Calculated properties

According to EAM (force field), AgPtMo6 [Pm-3, cubic] has a unit cell volume of 130.2 Å³ and a number of formula units Z of 1.
According to PBEsol, BaBeSi2Te6 [P1] has a cell volume V of 304.8 Å³ and a number of formula units Z of 1.
According to MACE-MPA-0 (machine-learned potential), Sb2Te3 [R-3c, rhombohedral] has a unit cell volume (hexagonal axes, Z = 6) of 1073 Å³.
According to MACE-MPA-0 (machine-learned potential), AlCsOS [Pmm2, orthorhombic] has a unit cell volume (Z = 1) of 91.77 Å³ and a volume per atom of 22.94 Å³.
At the mBEEF level, CuPt-ordered AlGaAs2 [R3m, rhombohedral] shows a unit cell volume (hexagonal axes) of 274.2 Å³ and a number of formula units Z of 3.
According to r²SCAN, PbInIO6 [P312, trigonal] has a unit-cell volume of 134.5 Å³ and a number of atoms in the cell of 9.
According to r2SCAN+rVV10, BaAu2BiAs [P21/m] has a cell volume V of 255.6 Å³ and a number of atoms in the cell of 10.
At the SevenNet-l3i5 (machine-learned potential) level, HgCdCaF6 [Imm2, orthorhombic] shows a conventional cell volume of 257.9 Å³ and a number of formula units Z of 2.
According to LDA, InTe [P6_3/mmc, hexagonal] has a unit cell volume of 273.8 Å³, a number of formula units Z of 4 and a volume per atom of 34.23 Å³.
At the PET-OMat-S (machine-learned potential) level, InCuPdCo [F-43m, cubic] shows a unit-cell volume of 234.3 Å³ and a number of formula units Z of 4.
According to PET-OMat-S (machine-learned potential), Heusler AlCo2Ti has a volume of the unit cell of 196.9 Å³ and a number of atoms in the cell of 16.
According to r²SCAN, InAu8Ag2 [C2/m, monoclinic] has a cell volume (22 atoms) of 411.6 Å³.
According to HSE06+D3, RbKLiAlAs2 [Pbcm] has a cell volume of 571.4 Å³ and a number of formula units Z of 4.
At the r2SCANh level, PbTi7C16O48 [P-1, triclinic] shows a volume of the unit cell (Z = 1) of 836.6 Å³.
At the r2SCAN+rVV10 level, Cd13TeS12 [R-3, rhombohedral] shows a volume of the conventional unit cell (hexagonal axes, 78 atoms) of 1606 Å³.
At the BLYP level, Zn6ZrSrGe3 [P-6, hexagonal] shows a conventional cell volume of 209.5 Å³ and a number of formula units Z of 1.
At the PET-MAD-S 1.6 (machine-learned potential) level, ScCuB [Cmcm] shows a unit-cell volume of 152.0 Å³, a number of atoms in the cell of 12 and a volume per atom of 12.67 Å³.
At the r²SCAN level, Cu2PtSi [Cmcm] shows a unit cell volume of 202.7 Å³ and a number of atoms in the cell of 16.
According to PBEsol, ordered CdSe0.5Te0.5 [R3m, rhombohedral] has a cell volume (hexagonal axes) of 745.3 Å³ and a number of atoms in the cell of 24.
According to r2SCAN+U, VCu8Ba15O24 [C2, monoclinic] has a unit cell volume of 1635 Å³ and a number of formula units Z of 2.
At the SevenNet-l3i5 (machine-learned potential) level, 8H-SiC [P6_3mc, hexagonal] shows a unit cell volume of 168.0 Å³ and a number of atoms in the cell of 16.
According to MACE-MPA-0 (machine-learned potential), Al4PbBaS8 [P422, tetragonal] has a conventional cell volume (Z = 1) of 349.2 Å³.
According to HSE06, Li2GaGeO3N [Pmn21] has a cell volume of 171.7 Å³ and a number of formula units Z of 2.
According to PBEsol, Mg5MnPt6 [Immm] has a volume of the unit cell (24 atoms) of 363.6 Å³.
According to MACE-MPA-0 (machine-learned potential), Ti4In2CO [P-3m1] has a cell volume V of 119.4 Å³ and a number of formula units Z of 1.
At the PET-OMat-S+D3(BJ) (machine-learned potential) level, ordered In0.25Ga0.75Te [P3m1, trigonal] shows a unit-cell volume (8 atoms) of 248.2 Å³.
At the r²SCAN level, VSb2 [I4/mcm] shows a volume of the unit cell of 257.4 Å³ and a number of atoms in the cell of 12.
At the r2SCAN+rVV10 level, ReMoSe4 [P-6m2, hexagonal] (remark: doubtful) shows a volume of the conventional unit cell (Z = 1) of 124.7 Å³.
At the PBEsol level, LaSbO4 [C2/c, monoclinic] shows a volume of the unit cell (Z = 4) of 331.3 Å³.
According to r²SCAN, Sc2LaMg3 [P4/mmm, tetragonal] has a unit cell volume (Z = 1) of 154.9 Å³.
At the SevenNet-l3i5 (machine-learned potential) level, Na2KCl3 [Immm, orthorhombic] shows a volume of the conventional unit cell (Z = 2) of 315.6 Å³.
At the PET-OMat-S+D3(BJ) (machine-learned potential) level, Zn3Hg3Se4Te2 [Cm, monoclinic] shows a volume of the unit cell of 668.0 Å³ and a number of formula units Z of 2.